| Compound | Space group | Theory | max. EO coefficient r_ij [pm/V] | Maximum electro-optic figure of merit n³r [pm/V] | Maximum n³r/ε with ε along the applied field [pm/V] |
|---|---|---|---|---|---|
| B2NbO6Rb | Pmn2_1, orthorhombic | DFT-r2SCAN | 2.23 | 13.0 | 1.23 |
| La4O4S3 | Amm2 | DFT-r2SCAN | 2.24 | 36.6 | 2.87 |
| Cu3NbSe3Te | R3m, rhombohedral | DFT-r2SCAN | 1.40 | 29.6 | 3.77 |
| Ba4SnTe5 | I4, tetragonal | r2SCAN and r2SCAN+rVV10 | 8.40 | 135 | 11.1 |
| InO6SbZn2 | R3, rhombohedral | DFT-r2SCAN | 2.14 | 19.3 | 1.13 |
| Sr3Ta6Si4O26 | P-62m | DFT-r2SCAN | 0.21 | 1.42 | 0.05 |
| AsO6SrTa | P312, trigonal | DFT-r2SCAN | 4.03 | 31.5 | 2.14 |
| GaMg2O6Sb | R3, rhombohedral | DFT-r2SCAN | 1.39 | 9.74 | 0.74 |